barium iridium germanide BaIrGe3 (I4mm) / r2SCAN meta-GGA / ωp 3.9 eV / root-mean-square Fermi velocity 0.62 ×10⁶ m/s / total DOS at the Fermi level (both spins) 0.33 per eV per atom / λ 0.39 / λtr 0.38 / phonon energy at which the cumulative transport electron-phonon coupling reaches half its total 14 meV
intermetallic CoIn3 (P42/mnm) / r2SCAN meta-GGA / ħω_p,a 2.2 eV / plasma frequency ωp along c 2.4 eV